Calculated properties

## rhombohedral B2O6PbZr (space group R-3)
PBEsol results
volume of the unit cell (hexagonal axes): 368.7 Å³
number of formula units Z: 3

## orthorhombic Al3Cu5 (space group Cmmm)
r²SCAN results
volume of the unit cell: 199.4 Å³
number of atoms in the cell: 16
volume per atom: 12.46 Å³

## K3Au2Br (space group P4/mmm)
MACE-MPA-0 (machine-learned potential) results
volume of the unit cell: 193.8 Å³
number of atoms in the cell: 6
volume per atom: 32.29 Å³

## ZrAgIn (space group F-43m)
HSE06 results
volume of the unit cell: 270.4 Å³
number of atoms in the cell: 12

## β-LaS2
r²SCAN results
volume of the unit cell (Z = 8): 559.7 Å³

## hexagonal Rh (space group P63/mmc)
PET-MAD-S 1.6 (machine-learned potential) results
volume of the unit cell (4 atoms): 55.12 Å³
volume per atom: 13.78 Å³

## monoclinic AuFe2Pt8 (space group C2/m)
r²SCAN results
volume of the unit cell (22 atoms): 331.8 Å³

## MnP-type PtGe (space group Pnma)
MACE-MPA-0 (machine-learned potential) results
volume of the unit cell (8 atoms): 134.2 Å³

## Ge2Si (space group I4/mmm)
GFN1-xTB (tight binding) results
remark: doubtful: it relaxed to a cell whose proportions differ from the given one's by over 8%
volume of the unit cell: 126.8 Å³
number of formula units Z: 2
volume per atom: 21.13 Å³

## orthorhombic Pt4Si4Ti3 (space group Immm)
SCAN+rVV10 results
volume of the unit cell (22 atoms): 324.0 Å³

## NbFeAl2 (space group P4/mmm)
r²SCAN results
volume of the unit cell (Z = 1): 57.00 Å³

## trigonal Ag7Al4Mg (space group P-3m1)
r²SCAN results
volume of the unit cell (Z = 1): 198.8 Å³